Simulation summary

Calculations on LaGaO3(110) on MoSe2(0001) with r²SCAN+rVV10 yield a work of separation of 0.364 J m⁻², a smallest cross-interface atomic separation of 3.13 angstrom and a potential step due to the interface dipole of -0.109 eV. Calculations on LaSe(100) on Pa(101) with r²SCAN+rVV10 yield a work of separation of 1.58 J m⁻², a smallest cross-interface atomic separation of 2.93 angstrom and a contact potential difference Φ(LaSe) − Φ(Pa) of -1.29 eV. Calculations on NbTe4(100) on Zr3Al3C5(0001) with r²SCAN+rVV10 yield a work of separation of 1.56 J m⁻², a smallest cross-interface atomic separation of 2.68 angstrom and a contact potential difference Φ(NbTe4) − Φ(Zr3Al3C5) of 2.02 eV. With r²SCAN+rVV10, we obtain for I-42d CuGaSe2(101) on P63mc InN(11-20) a work of separation of 1.10 J m⁻², a smallest cross-interface atomic separation of 1.88 angstrom and a potential step due to the interface dipole of 0.13 eV. Calculations on SiO2(110) (I-42d) on InN(10-10) with r²SCAN+rVV10 yield a work of separation of 1.54 J m⁻², a smallest cross-interface atomic separation of 1.72 angstrom and a potential step due to the interface dipole of 0.35 eV. With r²SCAN+rVV10, we obtain for AuSn4(010) on NdHg(111) a work of separation of 2.04 J m⁻², a smallest cross-interface atomic separation of 2.91 angstrom and a contact potential difference Φ(AuSn4) − Φ(NdHg) of 1.59 eV. With r²SCAN+rVV10, we obtain for MoP(0001) on CoAl(110) a work of separation of 4.71 J m⁻², a smallest cross-interface atomic separation of 2.29 angstrom and a contact potential difference Φ(MoP) − Φ(CoAl) of -0.75 eV. With r²SCAN+rVV10, we obtain for a Na(110)/MgB-terminated MgB2(10−14) stack a work of separation of 1.14 J m⁻², a work of adhesion (capped at twice the metal surface energy) of 0.53 J m⁻², a contact angle of 0 deg and a vertical distance across the interface of 1.98 angstrom. With r²SCAN+rVV10, we obtain for InSb(110) on Sm2O2Se(01-11) a work of separation of 0.34 J m⁻², a smallest cross-interface atomic separation of 2.29 angstrom and a potential step due to the interface dipole of 0.80 eV. With r²SCAN+rVV10, we obtain for Ba2In2O5(100) on CaBr2(010) a work of separation of 1.17 J m⁻², a smallest cross-interface atomic separation of 2.15 angstrom and a potential step due to the interface dipole of -1.40 eV. With r²SCAN+rVV10, we obtain for Cmcm CaPtO3(011) on I-42d AgGaSe2(101) a work of separation of 1.57 J m⁻², a smallest cross-interface atomic separation of 1.86 angstrom and a potential step due to the interface dipole of -0.17 eV. Calculations on R-3m GaGeTe(0001) on P-421m BaSe3(100) with r²SCAN+rVV10 yield a work of separation of 0.314 J m⁻², a smallest cross-interface atomic separation of 3.29 angstrom and a potential step due to the interface dipole of -0.214 eV.